formula	symmetry	case	functional	result	lab value
antimony(III) bromide (SbBr3)	R3c, #161	-	r2SCAN+D3	volumetric mass density 4.16 g cm⁻³; ΔE vs. competing phases 24 meV/atom	SbBr3 (phase not stated): density 4.35 g/cm³ (298 K)
Sn2Zr5Sb2	Cmcm, #63	-	r2SCAN meta-GGA	volumetric mass density 7.75 g cm⁻³; atomization energy per atom 5.19 eV per atom; D(EF) 0.31 per eV per atom	-
TaSn2GaO6	R3, #146	-	r2SCAN+rVV10	volumetric mass density 6.19 g cm⁻³; ΔE vs. competing phases 74 meV/atom; atomization energy per atom 5.70 eV per atom	-
Ti2NdBaO6	P4/mmm, #123	-	GGA-PBE	volumetric mass density 6.26 g cm⁻³; ΔE vs. competing phases 6 meV/atom; D(EF) 0.29 per eV per atom	-
A15 Nb3Os	Pm-3n	-	r2SCAN meta-GGA	volumetric mass density 11.42 g cm⁻³; atomization energy per atom 7.16 eV per atom; D(EF) 0.65 per eV per atom	density 11.59 g/cm³
IrLuP	Pnma, #62	-	r2SCAN meta-GGA	volumetric mass density 13.63 g cm⁻³; ΔE vs. competing phases 72 meV/atom; atomization energy per atom 6.18 eV per atom; D(EF) 0.44 per eV per atom	-
potassium beryllium fluoroborate (KBe2(BO3)F2)	R32, #155	-	r2SCAN meta-GGA	volumetric mass density 2.44 g cm⁻³; ΔE vs. competing phases -26 meV/atom; atomization energy per atom 5.81 eV per atom	density 2.4 g/cm³ (single crystal)
Sc3AlO6	R-3	-	r2SCAN meta-GGA	volumetric mass density 3.90 g cm⁻³; ΔE vs. competing phases -1 meV/atom; atomization energy per atom 6.99 eV per atom	-
CuYCa2S4	C2/m, #12	-	r2SCAN meta-GGA	volumetric mass density 3.45 g cm⁻³; ΔE vs. competing phases 38 meV/atom; atomization energy per atom 5.00 eV per atom	-
Pd2CsP2	C2/m, #12	-	r2SCAN+rVV10	volumetric mass density 5.56 g cm⁻³; ΔE vs. competing phases -7 meV/atom; atomization energy per atom 3.95 eV per atom; D(EF) 0.26 per eV per atom	-
chalcopyrite zinc silicon diphosphide	-	-	r2SCAN meta-GGA	volumetric mass density 3.42 g cm⁻³	density 3.35 g/cm³ (298 K, pycnometry)
Cs2InAsCl6	Fm-3m	-	r2SCAN+rVV10	volumetric mass density 3.59 g cm⁻³; ΔE vs. competing phases 190 meV/atom; atomization energy per atom 3.06 eV per atom	-
SnK2Ge2O7	C2/c, #15	-	r2SCAN meta-GGA	volumetric mass density 4.54 g cm⁻³; ΔE vs. competing phases -11 meV/atom; atomization energy per atom 4.66 eV per atom	-
Ni2SrKP2	P-3m1, #164	-	r2SCAN meta-GGA	volumetric mass density 4.09 g cm⁻³; ΔE vs. competing phases 124 meV/atom; atomization energy per atom 3.78 eV per atom; D(EF) 0.67 per eV per atom	-
Na2CsBO3	Pmmn, #59	-	r2SCAN meta-GGA	volumetric mass density 3.93 g cm⁻³; ΔE vs. competing phases -18 meV/atom; atomization energy per atom 4.63 eV per atom	-
copper(II) oxide (CuO)	P42/mmc, #131	-	GGA-PBEsol	volumetric mass density 6.19 g cm⁻³; D(EF) 0.55 per eV per atom	CuO (tenorite, C2/c): density 6.508 g/cm³ (299 K)
Mn5MgAs4	Ima2, #46	-	r2SCAN meta-GGA	volumetric mass density 4.65 g cm⁻³; atomization energy per atom 3.40 eV per atom	-
BeAuScSe3	P-3m1	-	r2SCAN meta-GGA	volumetric mass density 5.99 g cm⁻³; ΔE vs. competing phases 57 meV/atom; atomization energy per atom 4.24 eV per atom	-
Li2Cs2SiO4	P-1, #2	-	r2SCAN meta-GGA	volumetric mass density 3.91 g cm⁻³; ΔE vs. competing phases 44 meV/atom; atomization energy per atom 4.61 eV per atom	-
TlMn2AsTe	Cmcm, #63	-	r2SCAN+rVV10	volumetric mass density 6.74 g cm⁻³; atomization energy per atom 3.37 eV per atom	-
Mn2NiF6	C2/c, #15	-	r2SCAN+U	volumetric mass density 4.48 g cm⁻³; ΔE vs. competing phases 30 meV/atom	-
rhombohedral perovskite caesium germanium iodide	-	-	r2SCAN+rVV10	volumetric mass density 4.63 g cm⁻³; ΔE vs. competing phases -14 meV/atom; atomization energy per atom 2.77 eV per atom	-
H3B7O9	C2, #5	-	GGA-PBE	volumetric mass density 0.71 g cm⁻³; ΔE vs. competing phases 20 meV/atom; atomization energy per atom 6.00 eV per atom	-
Sr2CaP2	P-3m1	-	LAK	volumetric mass density 3.00 g cm⁻³; ΔE vs. competing phases 19 meV/atom	-
zinc-blende gallium(III) antimonide	-	+3% strain applied along the [001] axis	GGA-PBEsol	volumetric mass density 5.514 g cm⁻³; mean nearest-neighbor separation 2.656 Å; minimum distance from Ga to its nearest neighbors 2.656 Å; first-shell Ga bond distance (max.) 2.656 Å; mean strain normal to the load axis -0.877 %	unstrained GaSb (F-43m): density 5.619 g/cm³ (single crystal, 293 K)
BaTaS3	P63/mmc	-	r2SCAN+rVV10	volumetric mass density 5.94 g cm⁻³; atomization energy per atom 5.74 eV per atom; D(EF) 0.22 per eV per atom	density 5.8 g/cm³ (hexagonal, BaVS3 type)
Li2NaCl3	Cmc21, #36	-	r2SCAN meta-GGA	volumetric mass density 1.74 g cm⁻³; ΔE vs. competing phases 33 meV/atom; atomization energy per atom 3.40 eV per atom	-
ThLi2N2	P-3m1, #164	-	r2SCAN meta-GGA	volumetric mass density 6.99 g cm⁻³; ΔE vs. competing phases -117 meV/atom; atomization energy per atom 4.94 eV per atom	ThLi2N2 (P-3): density 6.98 g/cm³ (X-ray density)
CuMn6Sb6	P-62m, #189	-	r2SCAN meta-GGA	volumetric mass density 6.92 g cm⁻³; ΔE vs. competing phases 52 meV/atom; atomization energy per atom 3.13 eV per atom; D(EF) 0.40 per eV per atom	-
Pd8Ti	I4/mmm, #139	-	r2SCAN meta-GGA	volumetric mass density 11.19 g cm⁻³; ΔE vs. competing phases -18 meV/atom; atomization energy per atom 4.52 eV per atom; D(EF) 0.90 per eV per atom	-
HfHgTl2Se4	I-42m, #121	-	r2SCAN+rVV10	volumetric mass density 8.27 g cm⁻³; ΔE vs. competing phases 68 meV/atom; atomization energy per atom 3.63 eV per atom	-
germanium(II) sulfide (GeS)	Cmcm, #63	-	r2SCAN+rVV10	volumetric mass density 4.33 g cm⁻³; ΔE vs. competing phases 88 meV/atom; atomization energy per atom 3.78 eV per atom	GeS (Pnma): cohesive energy 715 kJ/mol (heats of formation); GeS (amorphous): density 3.31 g/cm³ (red-brown form, specific gravity)